Calculated properties

Formula & Symmetry & Case & measured & Method & Remark & Result \\
\hline
Zr₁₂Co₅Bi intermetallic & Immm & - & - & r2SCAN + spin-orbit coupling & - & spin part of the magnetisation 0.13 T \\
protactinium aluminum carbide (Pa₂AlC₂) & Cmcm & - & - & r2SCAN & - & volume 17 Å3/atom \\
InZr5S8 & C2/m & - & - & r2SCAN & - & C11 99.3 GPa; C12 24.2 GPa; C13 39.9 GPa; C22 126 GPa; C23 43.7 GPa; C33 78.1 GPa \\
Sr7Hf(BO3)6 & R-3 & Ni on Hf's site & - & r2SCAN with HSE06 band edges & further charges may be stable & (3-/4-) defect level above the top of the valence band 6.07 eV \\
Ca₂AuZnSn₂ intermetallic & P-6m2 & - & - & r2SCAN & - & 5d orbital population per Au atom (occupied states) 9.7; gold 5d band centre (filled states only, Fermi level at zero) -4.75 eV; 3d orbital population per Zn atom (occupied states) 10; zinc 3d band centre (filled states only, Fermi level at zero) -7.53 eV; 5s orbital population per Sn atom (occupied states) 1.7; tin 5s band centre (filled states only, Fermi level at zero) -7.48 eV \\
zinc indium gallium selenide (Zn₃InGaSe₆) & R3 & - & - & r2SCAN & - & orientationally averaged effective hole mass (harmonic average) 0.404 m₀ \\
wurtzite boron phosphide & - & uniaxially strained by +3% along [11-20] & unstrained BP (zinc blende, F-43m): band gap 2.0 eV & LDA & - & calculated bandgap 0.6 eV \\
In3Ga3Sn8 & Immm & - & - & r2SCAN & - & DOS at the Fermi level 0.49 per eV per atom \\